Simulation summary

thallium bismuth indium sulfide (Tl4Bi3InS8) in R-3m, rhombohedral
functional: r2SCAN+rVV10
magnitude of CQ(In): 25.9 MHz
frequency of the uppermost In NQR line: 4.32 MHz

lutetium oxysulphide in P-3m1, trigonal
functional: r²SCAN
magnitude of CQ(O): 1.06 MHz
frequency of the uppermost O NQR line: 0.318 MHz
S-site Vzz: 1.91 ×10²¹ V/m²
sulfur electric field gradient (EFG) asymmetry parameter: 0.00
magnitude of CQ(S): 3.21 MHz
frequency of the uppermost S NQR line: 1.60 MHz

manganese nickel phosphide (MnNiP6) in C2/m, monoclinic
functional: r²SCAN
magnitude of CQ(Ni): 9.67 MHz
frequency of the uppermost Ni NQR line: 5.06 MHz

Li3InN2 in Ia-3
functional: r²SCAN
magnitude of CQ(In): 31.5 MHz
frequency of the uppermost In NQR line: 5.25 MHz

Zr3NiN in Cmcm
functional: r²SCAN
magnitude of CQ(N): 0.213 MHz
frequency of the uppermost N NQR line: 0.201 MHz

bismuth oxysulphide in P-3m1, trigonal
functional: r²SCAN
magnitude of CQ(O): 0.549 MHz
frequency of the uppermost O NQR line: 0.165 MHz
S-site Vzz: 2.89 ×10²¹ V/m²
sulfur electric field gradient (EFG) asymmetry parameter: 0.00
magnitude of CQ(S): 4.85 MHz
frequency of the uppermost S NQR line: 2.42 MHz

Zr5Zn3In intermetallic in P63/mcm, hexagonal
functional: r²SCAN
magnitude of CQ(In): 81.4 MHz
frequency of the uppermost In NQR line: 13.6 MHz

Ca8ZnGa2 intermetallic in C2/m, monoclinic
functional: r²SCAN
magnitude of CQ(Ga): 17.8 MHz
frequency of the uppermost Ga NQR line: 9.68 MHz

Mg4In2Ga intermetallic in Immm, orthorhombic
functional: r²SCAN
magnitude of CQ(Ga): 34.0 MHz
frequency of the uppermost Ga NQR line: 17.5 MHz

ZrTa2Ir2Ga2 intermetallic in R-3m, rhombohedral
functional: r²SCAN
magnitude of CQ(Ta): 658 MHz
frequency of the uppermost Ta NQR line: 141 MHz
Ga-site Vzz: 9.51 ×10²¹ V/m²
gallium electric field gradient (EFG) asymmetry parameter: 0.00
magnitude of CQ(Ga): 39.3 MHz
frequency of the uppermost Ga NQR line: 19.7 MHz

sodium copper chromium chloride (NaCuCrCl6) in C2, monoclinic
functional: r2SCAN+U
magnitude of CQ(Cu): 103 MHz
frequency of the uppermost Cu NQR line: 51.7 MHz
Cr-site Vzz: 2.06 ×10²¹ V/m²
chromium electric field gradient (EFG) asymmetry parameter: 0.03
magnitude of CQ(Cr): 7.47 MHz
frequency of the uppermost Cr NQR line: 3.74 MHz

Ba2NiF6 in Cmce
functional: r2SCAN+U
magnitude of CQ(Ni): 74.5 MHz
frequency of the uppermost Ni NQR line: 37.3 MHz

CuAu-ordered CuAlSe2 in P-4m2
functional: r2SCAN+rVV10
magnitude of CQ(Al): 1.16 MHz
frequency of the uppermost Al NQR line: 0.348 MHz
Se-site Vzz: -7.39 ×10²¹ V/m²
selenium electric field gradient (EFG) asymmetry parameter: 0.03

potassium sodium technetium oxide (K3Na2TcO6) in C2/m, monoclinic
functional: r²SCAN
magnitude of CQ(Tc): 2.58 MHz
frequency of the uppermost Tc NQR line: 0.430 MHz

HfV2Mo intermetallic in Immm, orthorhombic
functional: r²SCAN
magnitude of CQ(V): 0.741 MHz
frequency of the uppermost V NQR line: 0.146 MHz
Mo-site Vzz: -3.97 ×10²¹ V/m²
molybdenum electric field gradient (EFG) asymmetry parameter: 0.23
magnitude of CQ(Mo): 2.11 MHz
frequency of the uppermost Mo NQR line: 0.627 MHz

lanthanum magnesium zinc sulfide (La2MgZnS5) in Cmc21, orthorhombic
functional: r²SCAN
magnitude of CQ(Zn): 17.7 MHz
frequency of the uppermost Zn NQR line: 5.28 MHz

Pt5GaAl2 in Pbam
functional: r²SCAN
magnitude of CQ(Al): 5.00 MHz
frequency of the uppermost Al NQR line: 1.46 MHz

CoNiZn2 intermetallic in P4/mmm, tetragonal
functional: r²SCAN
magnitude of CQ(Ni): 5.43 MHz
frequency of the uppermost Ni NQR line: 2.79 MHz
Zn-site Vzz: -0.86 ×10²¹ V/m²
zinc electric field gradient (EFG) asymmetry parameter: 0.60
magnitude of CQ(Zn): 2.52 MHz
frequency of the uppermost Zn NQR line: 0.714 MHz

germanium(IV) oxide in I-42d, tetragonal
functional: r²SCAN
magnitude of CQ(O): 7.46 MHz
frequency of the uppermost O NQR line: 2.12 MHz

ordered Sr2NI0.5Cl0.5 in R-3m, rhombohedral
functional: r2SCAN+rVV10
magnitude of CQ(I): 328 MHz
frequency of the uppermost I NQR line: 98.3 MHz
Cl-site Vzz: 1.01 ×10²¹ V/m²
chlorine electric field gradient (EFG) asymmetry parameter: 0.00
magnitude of CQ(Cl): 1.99 MHz
frequency of the uppermost Cl NQR line: 0.997 MHz

barium calcium nickel fluoride (BaCaNiF6) in P-31c, trigonal
functional: r2SCAN+U
magnitude of CQ(Ca): 2.16 MHz
frequency of the uppermost Ca NQR line: 0.462 MHz
Ni-site Vzz: 0.104 ×10²¹ V/m²
nickel electric field gradient (EFG) asymmetry parameter: 0.00
magnitude of CQ(Ni): 0.409 MHz
frequency of the uppermost Ni NQR line: 0.204 MHz

TiZn3Ga3 in R-3m
functional: r²SCAN
magnitude of CQ(Zn): 23.1 MHz
frequency of the uppermost Zn NQR line: 6.64 MHz
Ga-site Vzz: -11.0 ×10²¹ V/m²
gallium electric field gradient (EFG) asymmetry parameter: 0.28
magnitude of CQ(Ga): 45.5 MHz
frequency of the uppermost Ga NQR line: 23.1 MHz

SrIrZnSn intermetallic in R3m, rhombohedral
functional: r²SCAN
magnitude of CQ(Zn): 32.1 MHz
frequency of the uppermost Zn NQR line: 9.63 MHz
Sn-site Vzz: 2.76 ×10²¹ V/m²
tin electric field gradient (EFG) asymmetry parameter: 0.00

CoNb2O6 in C2/m
functional: r2SCAN+U
magnitude of CQ(Nb): 57.2 MHz
frequency of the uppermost Nb NQR line: 9.28 MHz

Gd3Mg2Au3In intermetallic in Amm2, orthorhombic
functional: r²SCAN
magnitude of CQ(In): 117 MHz
frequency of the uppermost In NQR line: 19.0 MHz

zirconium molybdenum nitride (ZrMoN2) in Pnma, orthorhombic
functional: r²SCAN
magnitude of CQ(Mo): 0.988 MHz
frequency of the uppermost Mo NQR line: 0.261 MHz

LaPdPtIn intermetallic in R3m, rhombohedral
functional: r²SCAN
magnitude of CQ(Pd): 147 MHz
frequency of the uppermost Pd NQR line: 44.2 MHz
In-site Vzz: 19.3 ×10²¹ V/m²
indium electric field gradient (EFG) asymmetry parameter: 0.00
magnitude of CQ(In): 361 MHz
frequency of the uppermost In NQR line: 60.2 MHz

LaPtBi in P63mc
functional: r2SCAN+rVV10
magnitude of CQ(Bi): 85.3 MHz
frequency of the uppermost Bi NQR line: 14.2 MHz

Rh5Zn2GeB2 in P4/mbm
functional: r²SCAN
magnitude of CQ(Ge): 44.0 MHz
frequency of the uppermost Ge NQR line: 7.33 MHz
B-site Vzz: 0.31 ×10²¹ V/m²
boron electric field gradient (EFG) asymmetry parameter: 0.73
magnitude of CQ(B): 0.307 MHz
frequency of the uppermost B NQR line: 0.167 MHz

cesium rubidium cadmium bromide (CsRb2CdBr5) in I4/mcm, tetragonal
functional: r2SCAN+rVV10
magnitude of CQ(Rb): 11.9 MHz
frequency of the uppermost Rb NQR line: 5.98 MHz
Cd-site Vzz: -3.33 ×10²¹ V/m²
cadmium electric field gradient (EFG) asymmetry parameter: 0.00

strontium magnesium cadmium bromide (SrMgCdBr6) in P-31c, trigonal
functional: r2SCAN+rVV10
magnitude of CQ(Br): 119 MHz
frequency of the uppermost Br NQR line: 60.5 MHz

Mg4Ag3In intermetallic in P4/mmm, tetragonal
functional: r²SCAN
magnitude of CQ(In): 5.03 MHz
frequency of the uppermost In NQR line: 0.839 MHz